Formula, Symmetry, Method, Remark, Result
BeCl₄Li₂, "Pnma, no. 62", DFT (r2SCAN), -, conventional cell volume (Z = 4) 527.2 Å³; volume per atom 18.83 Å³
Ag₃Al₂Cd, "P3m1, no. 156", DFT (r2SCAN), -, volume of the conventional unit cell 104.0 Å³; number of formula units Z 1; volume per atom 17.33 Å³
ErFeZn₂, "C2, no. 5", DFT (r2SCAN), -, unit-cell volume 1201 Å³; number of atoms in the cell 72
tetragonal AuBr₃Cs perovskite, -, hybrid DFT (HSE06), -, cell volume V (Z = 4) 738.2 Å³
AlGaInSb₃, "Cm, no. 8", DFT-LDA, -, conventional cell volume 716.8 Å³; number of formula units Z 4; volume per atom 29.87 Å³
AlCo₄Ga₂Mn, "I4/mmm, no. 139", DFT (r2SCAN), -, volume of the conventional unit cell (16 atoms) 184.2 Å³; volume per atom 11.51 Å³
face-centered cubic Rh, -, MACE-MPA-0 (machine-learned potential), -, cell volume V (4 atoms) 56.60 Å³; volume per atom 14.15 Å³
Sn2AuI7, P-1, DFT (PBEsol), -, volume of the unit cell 367.2 Å³; number of atoms in the cell 10
Ca₂IN, "R3̄m, no. 166", r2SCAN+rVV10, -, unit cell volume (hexagonal axes) 269.2 Å³; number of atoms in the cell 12
DyGaTe, "P3̄m1, no. 164", r2SCAN+rVV10, -, unit cell volume (Z = 2) 169.8 Å³
CsKSe, "P4/nmm, no. 129", hybrid DFT (HSE06), -, volume of the conventional unit cell 242.7 Å³; number of atoms in the cell 6; volume per atom 40.45 Å³
Al₅Mg₂, "I4/mmm, no. 139", DFT (PBE), -, cell volume V (Z = 2) 254.3 Å³
Ta₅W, "C2/m, no. 12", hybrid DFT (HSE06), -, volume of the unit cell 212.2 Å³; number of atoms in the cell 12
Li₂O₆SbTa, "P2/c, no. 13", DFT (r2SCAN), -, conventional cell volume (20 atoms) 219.2 Å³
Si₄TiW₂Zr, "Pm, no. 6", MACE-MPA-0 (machine-learned potential), doubtful: it relaxed to a cell whose proportions differ from the given one's by over 8%, volume of the unit cell (8 atoms) 119.7 Å³
B₂C₄CsN, "P3, no. 143", r2SCAN+rVV10, -, unit cell volume (32 atoms) 471.0 Å³
wakefieldite (O₄VY), -, DFT-LDA, -, conventional cell volume (Z = 4) 303.1 Å³; volume per atom 12.63 Å³
Ag₃Mg₂Sc₂, "R3̄m, no. 166", PET-MAD-S 1.6 (machine-learned potential), -, unit-cell volume (hexagonal axes) 433.3 Å³; number of atoms in the cell 21
AlAs₂Cs₃Li₂Te, "Cmme, no. 67", r2SCAN+rVV10, -, cell volume V (Z = 4) 1095 Å³; volume per atom 30.41 Å³
ScZr3, Pmm2, DFT (PBEsol), -, conventional cell volume 90.23 Å³; number of atoms in the cell 4
Be₂S₄SeZn₃, "I4̄m2, no. 119", DFT (PBEsol), -, cell volume (Z = 2) 353.5 Å³
FeB-type SiTi, -, hybrid DFT (HSE06), -, cell volume V 116.5 Å³; number of formula units Z 4; volume per atom 14.56 Å³
Fe₂MnPb₃, "Cmmm, no. 65", DFT (PBEsol), -, volume of the unit cell 230.3 Å³; number of atoms in the cell 12
CsI₁₀P₂Rb₃, "Pmm2, no. 25", PET-MAD-S 1.6 (machine-learned potential), -, volume of the unit cell 731.2 Å³; number of formula units Z 1; volume per atom 45.70 Å³